Simulation summary

hybrid DFT (HSE06) run on cubic diamond (carbon), C–P complex (Cᵢ–P_{C}) (remark: P_C–C_i(+1) is lower with its parts further apart) finished: association energy (P_{C}[+] + Cᵢ[0] → (P_{C}-Cᵢ)[+], isolated defects minus complex) = 1.02 eV
DFT (PBEsol) run on HfNbCrN₃ in C2/m (remark: not the ground state) finished: net spin moment = 0.34 μB per atom
B3PW91 run on lithium niobite in P6₃/mmc, -3% uniaxial strain along [1-100] finished: theoretical min. direct gap = 2.653 eV
DFT (r2SCAN) run on Nb₃InSn in P2₁/m finished: unscreened plasma energy of the conduction electrons = 3.79 eV, smallest eigenvalue of the unscreened plasma frequency tensor = 3.59 eV, lowest bulk plasmon energy = 17.74 eV, total solar absorptance of an opaque surface = 44 %, VLT (10 nm film) = 20 %, energy width ΔE of the hyperbolic window = 0.00 eV
r2SCAN+rVV10 run on KNaNpSe₃ in P2₁/m finished: average Bader volume of K = 20.7 Å^3, average Bader volume of Na = 10.1 Å^3, average Bader volume of Np = 20.8 Å^3, average Bader volume of Se = 38.9 Å^3
DFT (r2SCAN) run on KCdAsF₆ in P312 finished: splitting of the top two valence bands = 2.09 eV
DFT (r2SCAN) run on Sc4C2PS in P-6m2 finished: interband contribution to ε2 at 0.5 eV = 2.4, interband contribution to ε2 at 0.75 eV = 7.7, interband contribution to ε2 at 1 eV = 13, interband contribution to ε2 at 1.25 eV = 9.3, interband contribution to ε2 at 1.5 eV = 7.8, interband contribution to ε2 at 2 eV = 8.2
DFT (r2SCAN) run on La₆Pd₂N in P2₁/c finished: electronic density of states at the Fermi level N(EF) = 0.90 per eV per atom
r2SCAN+U run on CuCoInO₄ in P2/m finished: net spin moment = 0.00 μB per atom
DFT (r2SCAN) run on CaCuAsO₄ in Imma (remark: has imaginary modes; without LO-TO splitting) finished: highest phonon wavenumber at q = 0 (without LO–TO splitting) = 862 cm^-1
QSGW with the vertex run on antimony telluroiodide in C2/m, on the r2SCAN+rVV10 structure finished: theoretical energy gap = 1.43 eV; vs experimental value: SbTeI (phase not stated): optical gap 1.25 eV (along c, light polarised E parallel to c)
DFT (r2SCAN) run on technetium trioxide in Pm3̄m finished: average volume per atom = 13.0 Å^3/atom
optPBE-vdW run on SnSi₃ in P2/m finished: average volume per atom = 24.1 Å^3/atom
DFT (r2SCAN) run on Ba₃MgRuIrO₉ in P3̄m1, Ru 3d core level, reference: ruthenium, in space group 194 finished: binding energy EB (E_VBM = 0) = 282.04 eV, core-level shift excluding final-state screening = 1.93 eV
DFT (r2SCAN) run on Sr₂Rh₃PtGa₄ in P4̄m2 finished: absorption cross section per particle volume (C_abs/V) for a small sphere immersed in water, 400 to 700 nm = 21 μm²/μm³, absorption cross section per particle volume (C_abs/V) for a small sphere immersed in water, 700 to 1350 nm = 4.7 μm²/μm³
DFT (r2SCAN) run on ThCuPO in P4/nmm finished: density of states at the Fermi level with spin-orbit coupling = 0.03 per eV per atom